Computed values

r2SCAN+D3(BJ) gives AuAl [R-3m] a unit cell volume (hexagonal axes) of 98.53 Å³, a number of atoms in the cell of 6 and a volume per atom of 16.42 Å³.

DFT (PBEsol) gives CuAuSn [I4/mmm] a volume of the unit cell (12 atoms) of 212.5 Å³.

DFT (PBEsol) predicts that ordered Sr0.25Ca0.75O [C2/m] has a volume of the conventional unit cell of 231.1 Å³ and a number of atoms in the cell of 16.

DFT (PBEsol) gives L12 NbZn3 a conventional cell volume (Z = 1) of 58.00 Å³ and a volume per atom of 14.50 Å³.

DFT (PBE) gives HfCr2Pd9 [I4/mmm] a volume of the conventional unit cell (Z = 2) of 370.3 Å³ and a volume per atom of 15.43 Å³.

DFT (PBEsol) gives In3GaAl2P6 [P3m1] a unit cell volume (12 atoms) of 273.4 Å³ and a volume per atom of 22.78 Å³.

r2SCAN meta-GGA predicts that Ca2NiPt3Si4 [P-4m2] has a cell volume of 168.7 Å³ and a number of atoms in the cell of 10.

r2SCAN meta-GGA predicts that CsAuGa [I-42m] has a unit cell volume of 828.2 Å³, a number of formula units Z of 8 and a volume per atom of 34.51 Å³.